formula  symmetry  system  method  formation energy at the VBM for charge state +2 [eV]  formation energy at the VBM for charge state +1 [eV]  formation energy at the VBM for charge state 0 [eV]  formation energy at the VBM for charge state -1 [eV]
In4AsP3  P-43m  Ge on P's site, in the growth that favours it most  r2SCAN+rVV10 with HSE06 band edges  1.84  1.36  1.09  1.30